compound  space group  method  result
GaMnBi$_{2}$O$_{6}$  P1, No. 1  r2SCAN+U  abs(m$_{spin}$) on Mn (SOC) 3.33 μ_B; total spin mag. moment incl. SO coupling 4.00 μB per formula unit
Co$_{2}$MnW  P4/mmm, No. 123  DFT-r2SCAN  abs(m$_{spin}$) on Mn (SOC) 3.57 μ_B; abs(m$_{spin}$) on Co (SOC) 1.59 μ_B; total spin mag. moment incl. SO coupling 6.72 μB per formula unit
Zr$_{2}$AmF$_{11}$  Ibam, No. 72  DFT-r2SCAN  abs(m$_{spin}$) on Am (SOC) 5.32 μ_B; total spin mag. moment incl. SO coupling 5.85 μB per formula unit
BaMnIrO6  P312  r2SCAN+U  abs(m$_{spin}$) on Mn (SOC) 2.58 μ_B; abs(m$_{spin}$) on Ir (SOC) 1.02 μ_B; abs(m$_{spin}$) on O (SOC) 0.19 μ_B
Ir$_{6}$RhCr$_{5}$  Immm, No. 71  DFT-r2SCAN  abs(m$_{spin}$) on Cr (SOC) 2.60 μ_B; abs(m$_{spin}$) on Rh (SOC) 0.45 μ_B
Ni$_{4}$MgYb  F$\bar{4}$3m, No. 216  DFT-r2SCAN  abs(m$_{spin}$) on Yb (SOC) 0.27 μ_B; abs(m$_{spin}$) on Ni (SOC) 0.36 μ_B; total spin mag. moment incl. SO coupling 1.50 μB per formula unit
Hf10MnSb5  I422  DFT-r2SCAN  abs(m$_{spin}$) on Mn (SOC) 3.36 μ_B
Na3UNp2S6  C2/m  DFT-r2SCAN  abs(m$_{spin}$) on U (SOC) 2.36 μ_B; abs(m$_{spin}$) on Np (SOC) 3.50 μ_B
Hf2CrPd9  P4/mmm  DFT-r2SCAN  abs(m$_{spin}$) on Cr (SOC) 3.52 μ_B
Ac2CoSnO6  C2/m  r2SCAN+U  abs(m$_{spin}$) on Co (SOC) 2.61 μ_B
PuTlH$_{2}$Br$_{8}$  P$\bar{1}$, No. 2  r2SCAN+rVV10  abs(m$_{spin}$) on Pu (SOC) 3.27 μ_B
FeCuI$_{2}$Br$_{2}$  P1, No. 1  r2SCAN+U+rVV10  abs(m$_{spin}$) on Fe (SOC) 3.75 μ_B
CmBr$_{2}$Cl$_{6}$  P$\bar{1}$, No. 2  r2SCAN+rVV10  Cm spin moment magnitude (with SOC) 6.31 μ_B; total spin mag. moment incl. SO coupling 5.92 μB per formula unit
ReBa$_{2}$F$_{8}$  C2/m, No. 12  DFT-r2SCAN  abs(m$_{spin}$) on Re (SOC) 1.42 μ_B
UFrF$_{6}$  R$\bar{3}$, No. 148  r2SCAN+U  abs(m$_{spin}$) on U (SOC) 0.82 μ_B; total spin mag. moment incl. SO coupling 0.94 μB per formula unit
AcCrO3  Pm-3m  r2SCAN+U  abs(m$_{spin}$) on Cr (SOC) 2.36 μ_B
PuK$_{2}$Br$_{2}$Cl$_{4}$  C2/m, No. 12  r2SCAN+U  abs(m$_{spin}$) on Pu (SOC) 3.70 μ_B; total spin mag. moment incl. SO coupling 3.86 μB per formula unit
RaK$_{3}$I$_{4}$  P6$_{3}$/mmc, No. 194  r2SCAN+rVV10  abs(m$_{spin}$) on Ra (SOC) 0.19 μ_B; total spin mag. moment incl. SO coupling 0.97 μB per formula unit
KBa3IrO6  R-3c  DFT-r2SCAN  abs(m$_{spin}$) on Ir (SOC) 0.73 μ_B
Au$_{2}$CoY$_{8}$  C2/m, No. 12  DFT-r2SCAN  abs(m$_{spin}$) on Co (SOC) 1.54 μ_B
NpFr$_{2}$Cl$_{6}$  P$\bar{3}$m1, No. 164  r2SCAN+rVV10  abs(m$_{spin}$) on Np (SOC) 2.71 μ_B
HgMn(SeO4)2  C2/m  r2SCAN+U  abs(m$_{spin}$) on Mn (SOC) 4.19 μ_B
IrFeRbAs$_{2}$  I$\bar{4}$m2, No. 119  DFT-r2SCAN  abs(m$_{spin}$) on Fe (SOC) 2.63 μ_B
Np$_{3}$K$_{5}$O$_{12}$  P$\bar{6}$2m, No. 189  DFT-r2SCAN  abs(m$_{spin}$) on Np (SOC) 0.52 μ_B; total spin mag. moment incl. SO coupling 1.78 μB per formula unit
WCe$_{2}$C$_{2}$  P4$_{2}$/mnm, No. 136  DFT-r2SCAN  abs(m$_{spin}$) on Ce (SOC) 0.43 μ_B
NpLa$_{2}$O$_{6}$  C2/m, No. 12  DFT-r2SCAN  abs(m$_{spin}$) on Np (SOC) 0.89 μ_B; total spin mag. moment incl. SO coupling 0.95 μB per formula unit
Na3Mn2TaSe6  C2/m  DFT-r2SCAN  abs(m$_{spin}$) on Mn (SOC) 4.38 μ_B
AuGdOS  P222$_{1}$, No. 17  DFT-r2SCAN  abs(m$_{spin}$) on Gd (SOC) 6.83 μ_B
Ga$_{2}$Np  P6/mmm, No. 191  DFT-r2SCAN  abs(m$_{spin}$) on Np (SOC) 3.65 μ_B
Cs3Bi2UTe6  C2/m  r2SCAN+rVV10  abs(m$_{spin}$) on U (SOC) 2.64 μ_B
Na2SrIrO4  I-4m2  DFT-r2SCAN  abs(m$_{spin}$) on Ir (SOC) 1.10 μ_B; abs(m$_{spin}$) on O (SOC) 0.26 μ_B
MoPaK$_{2}$O$_{6}$  I4/mmm, No. 139  DFT-r2SCAN  abs(m$_{spin}$) on Mo (SOC) 0.44 μ_B